Computed values

Sn2Se3 (space group R-3m) | rVV10 | formation energy per atom -0.37 eV atom⁻¹
Ba3AsClBr2 (space group P4/mmm) | PET-OMat-S (machine-learned potential) | atomic volume 41.3 Å3/atom
HfTa5Nb6 (space group Immm) | DFT (r2SCAN) | stiffness matrix element C11 233 GPa | stiffness matrix element C12 143 GPa | stiffness matrix element C13 151 GPa | stiffness matrix element C22 240 GPa | stiffness matrix element C23 141 GPa | stiffness matrix element C33 240 GPa
rubidium gold oxide (Rb7Au5O2) (space group Immm), hole carriers | r2SCAN+SOC (remark: The undoped crystal's own electrons and holes change the coefficient by 10 μV/K or more up to 10¹⁸ per cm³ at 600 K and up to 10²⁰ at 900 K, and the second set's often at heavier doping and lower temperature too. Those values, of which some even have their sign reversed, hang on the gap, and on giving electrons and holes the same relaxation time. r2SCAN usually makes a gap too narrow) | thermoelectric power (TEP) at 600 K with doping of 1e+18 per cubic centimetre 338 μV/K | thermoelectric power (TEP) at 600 K with doping of 1e+19 per cubic centimetre 494 μV/K | thermoelectric power (TEP) at 600 K with doping of 1e+20 per cubic centimetre 299 μV/K | thermoelectric power (TEP) at 600 K with doping of 1e+21 per cubic centimetre 92 μV/K
strontium iron molybdenum oxide (Sr5Fe4MoO15) (space group C2/m) | r2SCAN+U | stiffness matrix element C46 -13.4 GPa
Sc3Se2S (space group Immm), under uniaxial strain of +1% in the [001] direction | hybrid DFT (HSE06) | density of states within about 0.2 eV of the Fermi energy 0.398 states/eV per atom | total energy per atom referenced to zero strain 0.613 meV atom⁻¹ | uniaxial normal stress (compression negative) 0.964 GPa
lanthanum tin sulfide (La2SnS5) (space group Pbam), Sn self-interstitial | hybrid DFT (HSE06) (remark: further charges may be stable) | (4+/2+) CTL above the VBM 0.05 eV | (4+/2+) CTL below the CBM 0.54 eV | (2+/+) CTL above the VBM 0.57 eV | (2+/+) CTL below the CBM 0.02 eV | (+/0) CTL above the VBM 0.59 eV | (+/0) CTL below the CBM 0.00 eV
yttrium gold carbide (Y4AuC2) (space group Cmcm) | DFT (r2SCAN) | Fermi-level DOS projected onto Y 4d orbitals (per eV per Y atom) 0.55 | Fermi-level DOS projected onto Au 5d orbitals (per eV per Au atom) 0.038 | Fermi-level DOS projected onto C 2p orbitals (per eV per C atom) 0.18
lead tin telluride (PbSn3Te4) (space group Cmmm), Pb/Sn site exchange, charge: 0 | r2SCAN+rVV10 | site-exchange energy for two neighboring atoms -0.01 eV
CsY5S8 (space group C2/m) | r2SCAN+rVV10 | Pugh ratio (K/G) 1.85 | longitudinal speed of sound 4.52 km s⁻¹ | v_t 2.53 km s⁻¹ | mean sound velocity v_m 2.82 km s⁻¹ | Debye temperature θ_D 280 K | amorphous limit of the lattice thermal conductivity 0.59 W m-1 K-1
gold tantalum oxide (AuTaO3) (space group R-3c) | DFT-PBEsol | Debye temperature derived from elastic moduli 336.1 K
C15 Laves phase BaPd2 (space group Fd-3m), (100) surface, ending in 2 Pd over Ba and, on the other side, ending in Ba over 2 Pd | DFT (r2SCAN) | mean E_surf 1.01 J/m2 | mean direction-averaged surface stress (tensile positive) 1.5 N/m
manganese palladium arsenide (MnPd5As) (space group P4/mmm) | DFT (r2SCAN) | K_0 160 GPa
KMg4PAs2 (space group P4/mmm), at 4 GPa | GLLB-SC | CBM effective mass 0.34 m0
scandium selenide (Sc2Se3) (space group R-3), T = 300 K | DFT (r2SCAN) | κ_L along a in a single 100 nm grain 3.1 W m-1 K-1 | lattice thermal conductivity along the b axis within a single 100 nm grain 3.1 W m-1 K-1 | phonon thermal conductivity in the c direction inside one 100 nm grain 2.1 W m-1 K-1
Na2LiAuSe2 (space group Ibam) | r2SCAN shifted to the HSE06 gap | long-wavelength refractive index 2.18 | electronic dielectric constant 4.75 | refractive index n (λ = 589 nm) 2.30 | static electronic birefringence 0.190 | optical anisotropy Δn (589 nm) 0.220 | Abbe value 13
La-Mg-Ag compound LaMg4Ag2 (space group P4_2/mnm) | DFT (r2SCAN) | formation energy per atom -0.21 eV atom⁻¹
Fe-Ir compound Fe7Ir (space group Im-3m) | DFT (r2SCAN) | wavelength of the reflectance dip 390 nm | reflectance at the dip minimum 46 %
Co3Rh (space group Pm-3m) | r2SCAN+SOC | orbital moment of Co for a-axis magnetisation 0.078 Bohr magnetons | orbital moment of Rh for a-axis magnetisation 0.051 Bohr magnetons
(C3H6O)(Br2) (space group C2/c) | hybrid DFT (HSE06) | calculated min. direct gap 3.69 eV | calculated band gap in the presence of spin-orbit coupling 3.56 eV
Co-Pt-Ni compound Co7PtNi2 (space group P3m1) | DFT (r2SCAN) | density 10.61 g/cm³ | average distance from each atom to its closest neighbor 2.446 Å | lattice parameter a 2.540 Å | unit-cell parameter c 20.30 Å | ⟨d⟩ from the Pt site to its 12 NNs 2.616 Å
lanthanum bismuth oxide (LaBiO3) (space group Pnma) | DFT (r2SCAN) | vibrational free energy F_vib at T = 50 K 44 meV atom⁻¹ | vibrational free energy F_vib at T = 100 K 41 meV atom⁻¹ | vibrational free energy F_vib at T = 200 K 24 meV atom⁻¹ | vibrational free energy F_vib at T = 298 K -1 meV atom⁻¹ | vibrational free energy F_vib at T = 600 K -120 meV atom⁻¹ | vibrational free energy F_vib at T = 1000 K -335 meV atom⁻¹
TlMnVCl6 (space group C2) | r2SCAN+U+rVV10 | atomic volume 27.1 Å3/atom
scandium indium oxide (Sc4In2O9) (space group P-3c1), In self-interstitial | r2SCAN with HSE06 band edges (remark: further charges may be stable) | (3+/+) CTL above the VBM 3.89 eV | (3+/+) CTL below the CBM 1.54 eV
C15 LaNi2 (space group Fd-3m) | DFT-PBEsol | lowest zone-center optical phonon frequency (negative if imaginary) 104.9 cm⁻¹
YCo2B6 (space group Immm) | DFT (r2SCAN) | atomic volume 8.8 Å3/atom
rhombohedral TiBaO3, (11-20) slab, terminated by a half layer of O, with BaTiO beneath | DFT (r2SCAN) | change in distance of the outermost O atoms from the slab midplane on relaxation -0.34 Å
Li-Ca-Bi compound Li4CaBi2 (space group R-3m) | r2SCAN shifted to the HSE06 gap | n(E ⊥ c) at 589 nm 4.24 | refractive index n_c at 589 nm 4.51
cubic Laves phase Al2Tb | DFT (r2SCAN) | r2SCAN plasma frequency 3.57 eV | ρ(300 K) for 8 nm × 8 nm wire from r2SCAN 70.3 μΩ cm | r2SCAN electron-phonon resistivity at 77 K in the Ziman approximation 6.07 μΩ cm | Drude relaxation time at 300 K (r2SCAN) 8.6 fs | phonon-limited (1/ρ)(dρ/dT) at T = 300 K from r2SCAN 0.376 % per K | resistivity anisotropy ρ_max/ρ_min (r2SCAN) 1.00
film of P2_1/m MoTe2 (001) on I4/mmm Sr4P2O (001) | r2SCAN+rVV10 (remark: this method failed a lab check: work of separation) | W_sep 0.56 J/m2
cesium cerium promethium sulfide (Cs2CePmS4) (space group P2/m) | r2SCAN+rVV10 | local magnetic moment on Ce excluding the Pm 4f moments 0.99 Bohr magnetons
ZrO2 (space group P42/nmc), carriers: holes | HSE06 with spin-orbit coupling where it matters, averaged at 300 K, over all directions | average hole effective mass (HSE06) 1.76 m0